DFT results

formula & symmetry & case & functional & remark & formation energy with Fermi level in mid gap [eV] \\
\hline
defect chalcopyrite zinc gallium telluride & - & tellurium-on-gallium antisite, site 2c at 0 0.5 0.25, in the growth that favours it most & r²SCAN+rVV10 with HSE06 band edges & - & 1.46 \\
Ba3P2Se8 & P21/c & interstitial Li, in the growth that favours it most & r²SCAN+rVV10 with HSE06 band edges & further charges may be stable & 0.44 \\
Bi$_3$B$_5$O$_{12}$ & Pnma & boron-site vacancy, site 8d at 0.13 0.6 0.23, in the growth that favours it most & r²SCAN+rVV10 with HSE06 band edges & - & 0.62 \\
C$_8$H$_{20}$Cl$_4$N$_2$Pb & P2$_1$/c & nitrogen-site vacancy, in equilibrium with the phases into which the crystal would decompose & r²SCAN+rVV10 with HSE06 band edges & further charges may be stable; By its imaginary polar vibration the perfect crystal would distort at 0 K, and these numbers are for the undistorted form & 0.28 \\
SrSc$_2$(SeO$_3$)$_4$ & P$\bar{1}$ & scandium-site zirconium, site 1e at 0.5 0.5 0, in the growth that favours it most & r²SCAN with HSE06 band edges & further charges may be stable & 0.98 \\
CuAu-ordered GaAlN$_2$ & - & aluminum-site magnesium, in the growth that favours it most & r²SCAN with HSE06 band edges & further charges may be stable & 0.93 \\
Bi$_6$WO$_{12}$ & R$\bar{3}$ & oxygen-site fluorine, site 18f at 0.04 0.17 0.88, in the growth that favours it most & r²SCAN+rVV10 with HSE06 band edges & further charges may be stable & 0.00 \\
RhSbP & P2$_1$/c & phosphorus-site sulfur, in the growth that favours it most & r²SCAN with HSE06 band edges & further charges may be stable & 0.56 \\
antifluorite sodium selenide & - & selenium-site nitrogen, in the growth that favours it most & r²SCAN+rVV10 with HSE06 band edges & - & 2.56 \\
melilite-type Ba$_2$MgGe$_2$O$_7$ & - & oxygen-site nitrogen, site 2c at 0 0.5 0.84, in the growth that favours it most & r²SCAN with HSE06 band edges & - & 2.59 \\
Li$_5$TaO$_5$ & C2/m & oxygen-site chlorine, site 4i at 0.16 0 0.82, in the growth that favours it most & r²SCAN with HSE06 band edges & further charges may be stable & 0.49 \\
MgHgSn$_2$P$_4$ & I$\bar{4}$ & mercury-site lithium, in the growth that favours it most & r²SCAN+rVV10 with HSE06 band edges & - & 0.34 \\
AgCd$_2$AlTe$_4$ & I$\bar{4}$2m & cadmium-on-silver antisite, in the growth that favours it most & r²SCAN+rVV10 with HSE06 band edges & - & 0.32 \\
Cs$_5$BiMo$_4$O$_{16}$ & C2/c & bismuth-site vacancy, in the growth that favours it most & r²SCAN with HSE06 band edges & further charges may be stable & 2.67 \\
X2-LSO & C2/c & hydrogen in an interstitial position, in the growth that favours it most & r²SCAN with HSE06 band edges & - & 1.16 \\
AgMg$_2$AlTe$_4$ & I$\bar{4}$2m & magnesium-site vacancy, in the growth that favours it most & r²SCAN+rVV10 with HSE06 band edges & further charges may be stable & 0.82 \\
cerussite (PbCO3) & Pnma & interstitial Cu, in the growth that favours it most & r²SCAN with HSE06 band edges & - & 1.25 \\
SrSeO3 & P21/m & interstitial O, in the growth that favours it most & r²SCAN with HSE06 band edges & - & 2.05 \\
rock-salt lead telluride & - & hydrogen in an interstitial position, in the growth that favours it most & r²SCAN+rVV10 with HSE06 band edges & - & 1.82 \\
iron trigallide (FeGa$_3$) & P4$_2$/mnm & hydrogen in an interstitial position, in the growth that favours it most & r²SCAN with HSE06 band edges & further charges may be stable & 0.89 \\
CaHfS3 & Pnma & Ca on Hf's site, in the growth that favours it most & r²SCAN with HSE06 band edges & further charges may be stable & 1.07 \\
elpasolite Cs$_2$NaErCl$_6$ & - & chlorine-site oxygen, in the growth that favours it most & r²SCAN+rVV10 with HSE06 band edges & - & 1.30 \\
BaP8 & P-1 & Se on P's site, site 2i at 0.1 0.38 0.67, in the growth that favours it most & r²SCAN with HSE06 band edges & - & 1.52 \\
AgCu$_2$PS$_4$ & Pmn2$_1$ & copper-on-silver antisite, in the growth that favours it most & r²SCAN with HSE06 band edges & further charges may be stable & 0.16 \\